Simulation summary

We ran mBEEF on WGe2 in I4/mmm and found that its calculated E_gap is 0.00 eV.

When MoGaGe in P3212 is calculated with r²SCAN, the calculated E_gap is 0.00 eV.

When C13H9AuCl3N in P-1 is calculated with r²SCAN+rVV10, the calculated E_gap is 1.40 eV.

When SrSe in Fm-3m (on the lattice of BaSe) is calculated with B3PW91, the calculated E_gap is 3.50 eV. Measurements on unstrained SrSe (NaCl type, Fm-3m) find a band gap of 3.81 eV (single crystal, 2 K, indirect, X conduction band to Γ valence band).